Computed values

compound; symmetry; system; theory; volume [Å³/atom]
Ag2BeSiTe4; I-42m, tetragonal; -; r²SCAN; 28.2
CaCdHP; P6_3mc, hexagonal; (0001) in-plane biaxial strain of -1%; PBEsol; 18.2
BiCd2Cl; R3m, rhombohedral; -; PBEsol; 34.0
NaNbO5Si; P2_1/c, monoclinic; -; r2SCAN+rVV10; 12.0